DFT results

crystal & symmetry & theory & remark & result \\
\hline
AlAgSSe & R3m & r²SCAN & - & volume of the conventional unit cell (hexagonal axes) 281.2 Å³; number of formula units Z 3; volume per atom 23.43 Å³ \\
Au4Cu3 & I4/mmm & EAM (force field) & doubtful: it relaxed to a cell whose proportions differ from the given one's by over 8% & volume of the conventional unit cell (Z = 2) 208.3 Å³ \\
strontium cobalt palladium oxide SrCoPdO6 & P312 & BEEF-vdW & - & volume of the conventional unit cell 122.9 Å³; number of atoms in the cell 9 \\
aluminum indium phosphide Al3InP4 & P-43m & PET-OMAD-S (machine-learned potential) & - & volume of the conventional unit cell 172.6 Å³; number of formula units Z 1 \\
V5Cr4Mn intermetallic & P4/mmm & r²SCAN & - & volume of the conventional unit cell 127.4 Å³; number of atoms in the cell 10; volume per atom 12.74 Å³ \\
Ag4IBr3 & Pm-3m & SevenNet-0 (machine-learned potential) & - & volume of the conventional unit cell 208.9 Å³; number of formula units Z 1 \\
AuCu3-type YIn3 & Pm-3m & GGA-PBE & - & volume of the conventional unit cell 100.7 Å³; number of atoms in the cell 4; volume per atom 25.18 Å³ \\
Nb2Ta3Al intermetallic & R-3m & GGA-PBEsol & - & volume of the conventional unit cell (hexagonal axes, Z = 3) 320.1 Å³ \\
Ni2MnIn & Pm-3m & SevenNet-0 (machine-learned potential) & - & volume of the conventional unit cell 224.5 Å³; number of atoms in the cell 16 \\
NaCl-type tin selenide & - & r²SCAN & - & volume of the conventional unit cell (Z = 4) 217.7 Å³ \\
Cs2AgH3 & P21/c & r²SCAN & - & volume of the conventional unit cell 1291 Å³; number of atoms in the cell 48 \\
Ag6MnO4 & P63mc & GGA-PBEsol & - & volume of the conventional unit cell 322.0 Å³; number of formula units Z 2 \\
ScBrI2 & C2/m & LDA & - & volume of the conventional unit cell (Z = 4) 518.9 Å³ \\
C3H5NS2 & P-1 & r2SCAN+D3(BJ) & - & volume of the conventional unit cell (Z = 2) 240.6 Å³ \\
ordered Sn0.5Ge0.5 & I-4m2 & GFN1-xTB (tight binding) & - & volume of the conventional unit cell (4 atoms) 79.98 Å³ \\
cadmium selenide (CdSe) & P3_221 & PET-MAD-S 1.6+D3(BJ) (machine-learned potential) & - & volume of the conventional unit cell 148.5 Å³; number of atoms in the cell 6; volume per atom 24.74 Å³ \\
Lu2ReAl3 intermetallic & P6_3/mmc & r²SCAN & - & volume of the conventional unit cell 222.7 Å³; number of formula units Z 2 \\
diamond cubic silicon & Fd-3m & modified Tersoff (force field) & - & volume of the conventional unit cell (8 atoms) 160.4 Å³ \\
copper indium telluride (CuInTe2) & R3m & rev-vdW-DF2 & - & volume of the conventional unit cell (hexagonal axes, 12 atoms) 376.9 Å³; volume per atom 31.41 Å³ \\
ordered InAs0.25P0.75 & P-43m & PBE+D3(BJ) & - & volume of the conventional unit cell 211.9 Å³; number of atoms in the cell 8 \\
Ru9Co intermetallic & P-6m2 & r²SCAN & - & volume of the conventional unit cell 133.3 Å³; number of formula units Z 1 \\
scandium oxide (Sc2O3) & R-3c & PBE+rVV10L & - & volume of the conventional unit cell (hexagonal axes) 355.5 Å³; number of atoms in the cell 30 \\
WC-type tantalum nitride & - & rSCAN & - & volume of the conventional unit cell (2 atoms) 21.56 Å³; volume per atom 10.78 Å³ \\
Y2Ru2Zn intermetallic & Immm & r²SCAN & - & volume of the conventional unit cell (Z = 2) 198.6 Å³ \\
PdKCsPo2 & Pmmn & r²SCAN & - & volume of the conventional unit cell 382.6 Å³; number of formula units Z 2 \\
AlY7GeSi7O28 & P1 & PBE0 & - & volume of the conventional unit cell 555.3 Å³; number of atoms in the cell 44 \\
face-centered cubic molybdenum & - & PET-MAD-S 1.6 (machine-learned potential) & - & volume of the conventional unit cell 63.85 Å³; number of atoms in the cell 4 \\
ordered Ga0.5Al0.5Sb & R3m & GGA-PBE & - & volume of the conventional unit cell (hexagonal axes, 12 atoms) 366.2 Å³ \\
Y8CoSn2 intermetallic & C2/m & r²SCAN & - & volume of the conventional unit cell 632.9 Å³; number of formula units Z 2; volume per atom 28.77 Å³ \\
tetragonal SrTiO3 & I4/mcm & GGA-PBE & - & volume of the conventional unit cell 243.6 Å³; number of atoms in the cell 20 \\
chalcopyrite ZnSiP2 & I-42d & MS-B86bl & - & volume of the conventional unit cell (Z = 4) 306.2 Å³ \\
tungsten carbide (WC) & F-43m & RPBE & - & volume of the conventional unit cell (Z = 4) 105.3 Å³; volume per atom 13.16 Å³ \\